Computed values

At the r2SCAN+rVV10 level, monoclinic K₂PuHfTe₄ (space group P2/m) shows a mean Bader charge (K) of 0.78 e, a mean Bader charge (Pu) of 1.47 e, a mean Bader charge (Hf) of 1.79 e and a mean Bader charge (Te) of -1.21 e.
At the PET-MAD-S 1.6 (machine-learned potential) level, cubic La₃CAs (space group Pm-3m) shows a shear modulus (Hill average) of 36.79 GPa, a Young's modulus (Hill average) of 93.40 GPa, an elastic constant C11 of 141.4 GPa, an elastic constant C12 of 30.61 GPa, an elastic constant C44 of 27.82 GPa and a Poisson's ratio (Hill average) of 0.270.